Calculated properties

| Compound | Space group | Theory | Energy of formation [eV/atom] |
|---|---|---|---|
| Zn3PbSe4 | Pm-3m | r²SCAN | -0.42 |